DFT results

According to PBEsol, RbNaAg2Se2 (space group P-3m1, #164) has a lowest optical phonon at the zone centre (negative if imaginary) of 45.76 cm⁻¹.

At the vdW-DF3-opt2 level, Zr3Si3N8 (space group R-3m, #166) shows a lowest optical phonon at the zone centre (negative if imaginary) of 118.5 cm⁻¹.

According to PET-MAD-S 1.6 (machine-learned potential), TiV2Ru (space group F-43m, #216) (at p = 9 GPa) has a lowest optical phonon at the zone centre (negative if imaginary) of 233.2 cm⁻¹.

According to r²SCAN, Cs2GeCl5Br (space group I4mm, #107) (+0.8% uniaxial deformation along [110]) has a lowest optical phonon at the zone centre (negative if imaginary) of 47.73 cm⁻¹.

According to r²SCAN, MnRuPtAl (space group F-43m, #216) has a lowest optical phonon at the zone centre (negative if imaginary) of 173.9 cm⁻¹.

According to r²SCAN, Mg3Al3Sb3SO2 (space group Cm, #8) (remark: doubtful: the cell's symmetry or starting geometry may have kept it from a lower structure) has a lowest optical phonon at the zone centre (negative if imaginary) of 47.61 cm⁻¹.

At the r²SCAN level, Mg2AgGaSe4 (space group I-42m) (+2.25% shear strain between [100] and [001]) shows a lowest optical phonon at the zone centre (negative if imaginary) of 46.95 cm⁻¹, a mean electronic relative permittivity of 5.530 and a long-wavelength refractive index (mean over directions) of 2.352.

At the PBEsol level, BAl4As4Sb (space group Imm2, #44) shows a lowest optical phonon at the zone centre (negative if imaginary) of 48.25 cm⁻¹, a mean lattice thermal conductivity at 300 K of 14.62 W/(m K) and a mean lattice thermal conductivity at 300 K with a single isotope of each element of 14.70 W/(m K).

At the CHGNet 0.3.0 (machine-learned potential) level, GdVO4 (gadolinium vanadate) (space group P2/c, #13) (lattice parameters set to GdTaO4 values) shows a lowest optical phonon at the zone centre (negative if imaginary) of 63.26 cm⁻¹.

According to PET-MAD-S 1.6+D3(BJ) (machine-learned potential), SnPtS2Se2 (space group C2/m, #12) (-0.8% uniaxial deformation along [001]) has a lowest optical phonon at the zone centre (negative if imaginary) of 87.84 cm⁻¹.

According to r2SCAN+D3(BJ), Sn4ZrS9Te (space group P3m1) has a lowest optical phonon at the zone centre (negative if imaginary) of 13.37 cm⁻¹.

According to PET-OMat-S (machine-learned potential), Zr4Sn2CN (space group P-3m1, #164) has a lowest optical phonon at the zone centre (negative if imaginary) of 66.26 cm⁻¹.